DFT results

formula & symmetry & system & theory & remark & result \\
\hline
Ta4BS5 & C2/m & - & DFT (r2SCAN) & - & mean Bader charge (Ta) 1.77 e; mean Bader charge (B) -1.90 e; mean Bader charge (S) -1.03 e \\
CsRbSn2O3 & R-3m & - & r2SCAN-L & - & volume 25 Å³/atom \\
CsBiSe2 & R-3m & - & r2SCAN+rVV10 & - & volume 34 Å³/atom \\
amorphous 79TiO2·21ZnO & - & - & DFT (r2SCAN) & a learned potential made the glass & static dielectric constant 28.324 \\
Zr6AlSnC2 & Fm-3m & - & DFT (PBEsol) & - & energy of formation -0.6 eV/atom \\
BaMgAu2Sn & F222 & - & TPSS & - & density of states within about 0.4 eV of the Fermi level 0.502 states/eV per atom \\
PbMgPuO6 & P-31c & - & DFT (r2SCAN) & - & field gradient Vzz (O) 6.81 ×10²¹ V/m²; field gradient's asymmetry (O) 0.59; quadrupole coupling size (O) 4.22 MHz; highest NQR line (O) 1.19 MHz \\
Hf4AlGe & I422 & - & DFT (r2SCAN) & - & field gradient Vzz (Hf) -12.2 ×10²¹ V/m²; field gradient's asymmetry (Hf) 0.10; quadrupole coupling size (Hf) 994 MHz; highest NQR line (Hf) 213 MHz; field gradient Vzz (Al) 3.31 ×10²¹ V/m²; field gradient's asymmetry (Al) 0.00 \\
Co2ZnGa & I4/mmm & - & DFT (r2SCAN) & - & energy of formation -0.1 eV/atom \\
La2Ag3Cu & Cm & - & PET-OMat-S (machine-learned potential) & - & volume 24 Å³/atom \\
Mg5Ag6Sn & Cmmm & - & DFT (r2SCAN) & - & reflectance (450 nm) 75 %; reflectance (550 nm) 70 %; reflectance (633 nm) 69 %; reflectance (650 nm) 69 % \\
X2-yttrium oxyorthosilicate & - & Cl on the O site (Cl_O), site 8f at 0.09 0.5 0.14 & r2SCAN with HSE06 band edges & - & zero phonon line (hole capture at charge -1) 4.32 eV; relaxation energy (hole capture at charge -1) 1.55 eV; mean phonon energy (hole capture at charge -1) 63 meV; lower bound on the Huang Rhys factor (hole capture at charge -1) 24.5; classical barrier to nonradiative capture (hole capture at charge -1) 1.24 eV; emission peak if radiative (hole capture at charge -1) 2.77 eV \\
ZrTiFe & Imma & - & DFT (r2SCAN) & - & resistivity times mean free path along worst axis 28.8 ×10⁻¹⁶ Ω m²; spin polarisation of current 20 % \\
LaCuSi2 & Cmcm & - & isotropic Eliashberg theory in r2SCAN & - & superconducting temperature by isotropic Eliashberg theory 0.2 K \\
ScFeGa & Imma & - & DFT (r2SCAN) & - & volume 16 Å³/atom \\
Hf6GeSb2 & P-62m & - & DFT (r2SCAN) & - & quadrupole coupling size (Sb) 29.5 MHz; highest NQR line (Sb) 8.86 MHz \\